DFT results

Task: estimate the r²SCAN-L result for NbNiAg [P6$_3$/mmc, hexagonal].
Answer: unit cell volume 90.52 Å³ and number of atoms in the cell 6

Q: What does PET-MAD-S 1.6 (machine-learned potential) give for InAl$_2$AsSb$_2$ [Cm, monoclinic]?
A: The cell volume V (Z = 2) is 345.6 Å³.

Q: What does r2SCAN give for ordered Mg$_{0.4}$Hg$_{0.2}$Zn$_{0.4}$Te [I$\bar{4}$m2, tetragonal]?
A: The unit-cell volume (20 atoms) is 638.3 Å³.

Q: What does r2SCAN give for TaCo$_3$Al$_2$ [P4/mmm, tetragonal]?
A: The conventional cell volume is 72.66 Å³, the number of atoms in the cell is 6 and the volume per atom is 12.11 Å³.

Q: What does r²SCAN+rVV10 give for Tl$_5$NpSe$_4$ [C2/m, monoclinic]?
A: The unit cell volume (Z = 2) is 616.8 Å³ and the volume per atom is 30.84 Å³.

Q: What does r2SCAN give for Rb2TaSbO6 [Fm-3m]?
A: The cell volume is 520.4 Å³ and the number of atoms in the cell is 40.

Task: estimate the MACE-MPA-0 (machine-learned potential) result for AuCuO [Cmme, orthorhombic] (remark: doubtful: it relaxed to a cell whose proportions differ from the given one's by over 8%).
Answer: conventional cell volume (Z = 4) 184.9 Å³ and volume per atom 15.41 Å³

Task: estimate the r²SCAN+U result for Ba3La7Cr7Ti3O30 [P1].
Answer: unit cell volume (Z = 1) 603.0 Å³

Q: What does r2SCAN give for Sc$_3$RuPd$_2$ [P4/mmm, tetragonal]?
A: The cell volume V is 103.7 Å³, the number of formula units Z is 1 and the volume per atom is 17.28 Å³.

Task: estimate the PBE0+SOC result for Ga$_7$P$_5$As$_2$ [R3m, rhombohedral].
Answer: conventional cell volume (hexagonal axes, 42 atoms) 883.7 Å³ and volume per atom 21.04 Å³

Q: What does PBEsol give for CaGe$_2$S$_3$ [I4/mmm, tetragonal]?
A: The unit cell volume (Z = 2) is 244.2 Å³.

Task: estimate the PBE result for CsMnF$_4$ [I4/mcm, tetragonal].
Answer: cell volume (Z = 4) 512.2 Å³ and volume per atom 21.34 Å³